r2SCAN+rVV10 predicts that SrBr2 (strontium dibromide) (space group #164) has a volume of the conventional unit cell (3 atoms) of 109.8 Å³ and a volume per atom of 36.59 Å³. HSE06 predicts that Cs2InBr5 (space group P4/mmm) has a volume of the conventional unit cell (Z = 1) of 342.6 Å³. PBEsol predicts that SrBrCl (space group #216) has a volume of the conventional unit cell of 361.4 Å³, a number of formula units Z of 4 and a volume per atom of 30.12 Å³. LDA predicts that Mg3(BO3)2 (trimagnesium diborate) (space group #58) has a volume of the conventional unit cell (22 atoms) of 197.1 Å³. r2SCAN+D3(BJ)-ATM predicts that Sr5Si4 (space group #12) has a volume of the conventional unit cell (Z = 2) of 521.7 Å³. TM predicts that MgPb2SSe2 (space group #44) has a volume of the conventional unit cell of 300.7 Å³, a number of atoms in the cell of 12 and a volume per atom of 25.06 Å³. Stillinger-Weber (force field) gives Hg2SSe (space group #31) a volume of the conventional unit cell of 212.6 Å³ and a number of formula units Z of 2. r2SCAN predicts that ordered Mg0.5Zn0.5Se0.75Te0.25 (space group #5) has a volume of the conventional unit cell (16 atoms) of 416.4 Å³ and a volume per atom of 26.03 Å³.